## tetragonal Ag2HgSnTe4 in I-42m
HSE results
conventional cell volume: 544.8 Å³
number of atoms in the cell: 16

## tetragonal GeRuSm in P4/nmm
r²SCAN results
conventional cell volume (Z = 2): 123.6 Å³
volume per atom: 20.60 Å³

## cubic CoF6NaRb2 in Fm-3m
r2SCAN+U results
conventional cell volume: 593.2 Å³
number of atoms in the cell: 40

## trigonal La4O5 in P-3m1
r2SCAN+rVV10 results
conventional cell volume: 1148 Å³
number of formula units Z: 7

## MoCrIr2 in I4/mmm
r²SCAN results
conventional cell volume: 113.2 Å³
number of atoms in the cell: 8

## orthorhombic AlFe5Si4 in P212121
r²SCAN results
conventional cell volume (Z = 4): 450.0 Å³

## tetragonal AlCuPt2 in I4/mmm
HSE results
conventional cell volume (8 atoms): 110.2 Å³
volume per atom: 13.77 Å³

## monoclinic Ir3O8Ti in P2
r²SCAN results
conventional cell volume: 126.0 Å³
number of atoms in the cell: 12
volume per atom: 10.50 Å³